orthorhombic BaYAgSe3 [Cmcm], F substitutional on Se (F_Se), Wyckoff site 8f, x = 0, y = 0.36, z = 0.05, optimal growth conditions for forming this defect by r2SCAN+rVV10 with HSE06 band edges → formation energy with the Fermi level at midgap 1.96 eV
MoCoB [Pnma] by r2SCAN → surface energy for the energetically favored orientation and termination 3.26 J m-2, work function of the most stable termination of the lowest-energy surface 4.92 eV
rhombohedral GdMn3V4O12 [R-3] by r2SCAN+U → mean atomic spin moment of gadolinium including its induced spin density 7 μB, mean atomic spin moment of manganese including its induced spin density 4 μB
BeO (beryllium oxide), interstitial Na (Na_i) diffusion, wurtzite, 1+ charge state by r2SCAN (remark: this method missed its lab check) → migration energy barrier Em within the (0 0 1) plane 0.63 eV
P63/mmc MnBi(10-10) on Fm-3m Cs2PbCl6(110) by r2SCAN+rVV10 → shortest interatomic distance across the interface 2.38 Å, interface dipole potential step ΔV -1.66 eV
rhombohedral ordered Ga0.25Al1.75O3 [R-3], n-type conduction by r2SCAN with spin–orbit coupling → thermoelectric power (TEP) at 900 K with doping of 1e+18 per cubic centimetre -527 μV/K, thermoelectric power (TEP) at 900 K with doping of 1e+19 per cubic centimetre -330 μV/K, thermoelectric power (TEP) at 900 K with doping of 1e+20 per cubic centimetre -150 μV/K
triclinic C24H27NO6 [P1] by r2SCAN+rVV10 → energy above the ground-state hull 159 meV atom⁻¹, crystal binding energy relative to isolated atoms 4.92 eV/atom, crystal density 1.38 g/cm^3
Dy2PbN [P63/mmc] by HSE06 (remark: 4f levels left out) → calculated bandgap 0.00 eV
monoclinic TiTa2Se6 [C2/m] by r2SCAN+rVV10 → Ti 3d contribution to N(EF) in states per eV per Ti atom 0.96, Ta 5d contribution to N(EF) in states per eV per Ta atom 0.98, Se 4p contribution to N(EF) in states per eV per Se atom 0.15
monoclinic ScOF (scandium oxyfluoride) [P21/m] by r2SCAN → enthalpy of formation -4.05 eV/atom
Ca4Pt2N [I4/mmm] by r2SCAN → volume-normalised absorption cross-section of a small spherical particle in water over 400–700 nm 15 μm²/μm³, volume-normalised absorption cross-section of a small spherical particle in water over 700–1350 nm 6.5 μm²/μm³
Ba5SnS6 [C2/m] by HSE06 → lattice parameter a 7.738 Å, b 13.41 Å, lattice parameter c 7.733 Å, crystal density 4.381 g/cm^3, average distance from each atom to its closest neighbor 3.104 Å, conventional unit-cell parameter β 109.5 deg
monoclinic Y2O(CN2)2 [C2/c], for T = 600 K by r2SCAN → force from third-order IFCs as % of that from second-order IFCs at classical thermal displacements 21, percentage of the inverse lifetime of heat-carrying phonons due to four-phonon collisions 12, coherence contribution to lattice thermal conductivity in percent 22
rhombohedral Y4C2F [R-3m] by HSE06 → crystal density 4.96 g/cm^3, decomposition energy (negative if stable) 67 meV atom⁻¹
HgAs2 [Pna21], temperature: 900, bands: hse06, carriers: electrons, doping: 19 by AMSET without the carriers' screening of phonons (r2SCAN's bands fitted to HSE06's, with spin-orbit coupling) → thermoelectric power from AMSET for 10¹⁹ electrons/cm³ at 900 K -253 μV/K
MgScZnPt [P4mm] by WC+SOC → calculated bandgap 0.00 eV
Ba2InSbSe5 [Cmc21], In on Sb's site by r2SCAN+rVV10 with HSE06 band edges (remark: further charges may be stable; By its imaginary polar vibration the perfect crystal would distort at 0 K, and these numbers are for the undistorted form) → (0/-2) transition level above the valence band 1.36 eV, (0/-2) transition level below the conduction band 0.12 eV
YScTeO6 [P-31c], at 600 K by r2SCAN → lattice thermal conductivity 4.7 W/m-K, monoisotopic lattice thermal conductivity 4.7 W/m-K, lattice thermal conductivity of a polycrystal with 100 nm grains 3.5 W/m-K, lattice heat diffusivity 1.6 mm²/s, isochoric heat capacity per unit volume 2.95 MJ/(m³ K), anharmonic phonon line width in % of frequency (heat-capacity-weighted average) 2.6
trigonal Pt2Cd3 [P-3m1] by r2SCAN (remark: without LO-TO splitting) → ω_max(Γ) 175 cm⁻¹
tetragonal Zr4CuAg [P4/mmm] by r2SCAN → ħω_p (intraband, unscreened) 3.26 eV, minimum unscreened ħω_p over polarizations 2.89 eV, lowest plasmon frequency 13.18 eV, solar energy absorption of an opaque layer 40 %, fraction of daylight transmitted by a 10-nm-thick film 18 %, spectral width of the hyperbolic regime 0.00 eV
tetragonal HfNbFe2 [P4/mmm] by r2SCAN with spin–orbit coupling → magnetic anisotropy constant K -0.44 MJ/m³
orthorhombic Si7C [Pmm2], ε_[010] = -1.2%, uniaxial by PBEsol → energy relative to the unstrained structure 1.474 meV atom⁻¹, uniaxial tensile stress (negative in compression) -2.291 GPa
monoclinic In2AlCrTe6 [C2/c] by r2SCAN+rVV10 → nearest-neighbour bond length d(Al–Te) 2.75 Å, nearest-neighbour bond length d(In–Te) 2.76 Å, nearest-neighbour bond length d(Cr–Te) 2.77 Å
rhombohedral Ba3Rh2 [R-3] by r2SCAN → Ba 5d contribution to N(EF) in states per eV per Ba atom 0.32, Rh 4d contribution to N(EF) in states per eV per Rh atom 0.39